compound; space group; system; method; remark; formation energy with Fermi level in mid gap [eV]
Sr2Zr3O8; C2/m; Zr vacancy, site 4h at 0 0.26 0.5, in the growth that favours it most; r2SCAN with HSE06 band edges; further charges may be stable; 3.19